DFT results

At the HSE06 hybrid DFT level, Ba5As2OSe [Cmc21] shows a calculated E_g of 1.1 eV.
According to r2SCAN+rVV10, VNO [I41md] has a ΔH_f of -1.6 eV atom⁻¹.
At the r2SCAN meta-GGA level, MnFePd3 [C2/m] shows an average partial charge on manganese by Bader partitioning of 0.84 e, an average partial charge on iron by Bader partitioning of 0.64 e and an average partial charge on palladium by Bader partitioning of -0.49 e.
At the r2SCAN meta-GGA level, Sc4Ni2RhAu [R-3m] shows a cell volume per atom of 17 A^3/atom.
According to DFT-LDA, a sheet of In2SSeTe [Cm] (2 layers) (remark: doubtful) has an electron work function of 5.3 eV.
According to r2SCAN meta-GGA, Ti5Sb3 [P63/mcm] has a titanium 3d density of states at the Fermi energy per eV per titanium atom of 0.98, an antimony 5s density of states at the Fermi energy per eV per antimony atom of 0.005 and an antimony 5p density of states at the Fermi energy per eV per antimony atom of 0.064.
According to r2SCAN meta-GGA, Hf2N2Se [P-3m1] has a vibrational Helmholtz free energy at 50 K of 57 meV per atom, a vibrational Helmholtz free energy at 100 K of 55 meV per atom, a vibrational Helmholtz free energy at 200 K of 42 meV per atom, a vibrational Helmholtz free energy at 298 K of 21 meV per atom, a vibrational Helmholtz free energy at 600 K of -81 meV per atom and a vibrational Helmholtz free energy at 1000 K of -272 meV per atom.
According to r2SCAN meta-GGA, La2YGa2 [P4/mbm] has an average partial charge on lanthanum by Bader partitioning of 1.14 e, an average partial charge on yttrium by Bader partitioning of 0.94 e and an average partial charge on gallium by Bader partitioning of -1.61 e.
According to r2SCAN meta-GGA, La5Pd5Ag2 [C2/m] has an EFG V_zz (Ag) of 11.9 ×10²¹ V/m² and a η_Q(Ag) of 0.71.
At the HSE06 hybrid DFT level, BaSr7Mo8O24 [P2] shows a calculated E_g of 1.1 eV.
At the r2SCAN+rVV10 and r2SCAN level, RbPrSe2 [R-3m] shows a Fröhlich coupling constant α for electrons of 2.10, an E_b (electron polaron) of 51 meV, a polaron effective mass m*_p (electron) of 0.82 mₑ, a hole Fröhlich coupling constant of 2.35, a polaronic binding energy of a hole of 56 meV and a polaron-renormalised hole mass of 1.1 mₑ.
According to PET-MAD-S 1.6 (machine-learned potential), PdCu4Mg3Zn [Fmm2] (remark: without LO-TO splitting) has a maximum zone-center phonon frequency (no LO-TO splitting) of 363 cm^-1.
At the r2SCAN+U level, MgTi3O4 [C2/m] shows a net magnetic moment μ of 0.0 Bohr magnetons per atom.
At the r2SCAN meta-GGA level, Na3OsH7 [P42/mnm] shows an elastic constant C11 of 64.8 GPa, an elastic constant C12 of 12.8 GPa, an elastic constant C13 of 16.3 GPa, an elastic constant C33 of 63.8 GPa, an elastic constant C44 of 18.0 GPa and an elastic constant C66 of 13.5 GPa.
According to r2SCAN meta-GGA, Ta3Nb6W [P21/m] has a ΔH_f of 0.0 eV atom⁻¹.
At the SevenNet-0 (machine-learned potential) level, LuAlB2O6 [R-3] shows an elastic stiffness constant C44 of 71.34 GPa, a polycrystalline Poisson's ratio ν (Hill average) of 0.280, a longitudinal sound speed in the polycrystalline material of 7.105 km/s, a transverse acoustic velocity v_T in polycrystalline form of 3.925 km/s and a Debye temperature from elastic wave velocities of 612.3 K.
According to r2SCAN with HSE06 band edges, the point defect C_N in Sr2ZnN2 [I4/mmm] (in the growth that favours it most) (remark: further charges may be stable) has a formation energy at the VBM for charge state 0 of 2.77 eV and a formation energy at the VBM for charge state -1 of 3.88 eV.
At the r2SCAN meta-GGA level, Ti10Ge3Sb3 [P-62m] shows an electron occupation of the 3d subshell per titanium atom of 3.0, a band center ε_3d − E_F of occupied Ti states of -1.63 eV, an electron occupation of the 4s subshell per germanium atom of 1.4, a band center ε_4s − E_F of occupied Ge states of -9.13 eV, an electron occupation of the 4p subshell per germanium atom of 3.3 and a band center ε_4p − E_F of occupied Ge states of -3.18 eV.
At the r2SCAN meta-GGA level, AgV2O6 [C2/c] (remark: elastically unstable) shows an elastic constant C44 of 14.2 GPa, an elastic constant C55 of 22.1 GPa, an elastic constant C66 of -37.0 GPa, an elastic constant C15 of -0.3 GPa, an elastic constant C25 of -1.9 GPa and an elastic constant C35 of -6.2 GPa.
According to r2SCAN meta-GGA, TiIrO4 [Cmmm] has a daylight transmission at 10 nm thickness of 56 %, a hyperbolic window width of 0.07 eV and a mean interband ε″ (800–2500 nm) of 4.5.
At the r2SCAN+rVV10 level, C16H14N2O10 [P-1] shows a ΔH_f of -0.5 eV atom⁻¹.
At the r2SCAN meta-GGA level, the Sn 3d core level of tetragonal rutile SnO2 (reference: white tin, in space group 141) shows a binding energy below the valence band edge of 484.65 eV, a core-level shift (CLS) of -0.25 eV, an initial-state contribution to the core-level shift of -2.09 eV and a relaxation contribution to the binding energy shift of 1.84 eV.
According to r2SCAN meta-GGA, the (21-30) surface of Tb2Fe12As7 [P-6] has a γ_surf of 1.3 J/m2.
At the r2SCAN meta-GGA level, K2SrSi4 [P213] shows a cell volume per atom of 30 A^3/atom.
According to r2SCAN+rVV10, BaMg2S3 [Cmcm] has a wavenumber of the lowest optical phonon at the Γ point of 63 cm^-1 and a max. Gamma-point phonon frequency (incl. LO/TO splitting) of 444 cm^-1.
According to HSE06 with spin–orbit coupling, As2TeSe2 [R3m] has an a-axis electrical conductivity per relaxation time σ/τ of the undoped material at 600 K of 0.012 ×10¹⁸ per Ω m s, an a-axis electrical conductivity per relaxation time σ/τ of the undoped material at 900 K of 0.24 ×10¹⁸ per Ω m s, an undoped electrical conductivity over relaxation time along the c axis at 600 K of 0.0052 ×10¹⁸ per Ω m s and an undoped electrical conductivity over relaxation time along the c axis at 900 K of 0.098 ×10¹⁸ per Ω m s.
According to r2SCAN+U, BaTm2NiO5 [Immm] has a m*_h,a of 0.65 mₑ, an effective mass of holes in the c direction of 3.6 mₑ and a hole effective mass along the b axis of 8.3 mₑ.
At the r2SCAN+rVV10 level, Cs3SbS3 [P213] shows an electron density-of-states effective mass of 8.4 mₑ, an effective density of states for electrons at T = 300 K of 6.1e+20 cm⁻³, a gap to the next-higher conduction band of 0.00 eV, an effective mass of holes of 17 mₑ, a density of states effective mass of holes of 17 mₑ and a valence band effective density of states N_v at 300 K of 1.8e+21 cm⁻³.
According to r2SCAN shifted to the HSE06 gap, CdPaTaO6 [P-31c] has an index of refraction at 589 nm for light polarized perpendicular to the c-axis of 2.20 and a n_c(589 nm) of 1.97.
At the r2SCAN+rVV10 level, C18H12Cl2N2O [P-1] shows a mean C Bader volume of 10.3 Å³, a mean H Bader volume of 6.2 Å³, a mean O Bader volume of 19.9 Å³, a mean N Bader volume of 13.6 Å³ and a mean Cl Bader volume of 29.5 Å³.
According to r2SCAN meta-GGA, the H_i–N_C center in 3C-SiC [F-43m] has a pair binding energy for (N_C-H_i)^{2+} formed from N_C^{+} + H_i^{+} (energy released on pairing) of -0.42 eV and a pair binding energy for (N_C-H_i)^{0} formed from N_C^{+} + H_i^{-} (energy released on pairing) of 0.64 eV.
According to r2SCAN meta-GGA, Rb4NaF6 [R-3c] has a cell volume per atom of 20 A^3/atom.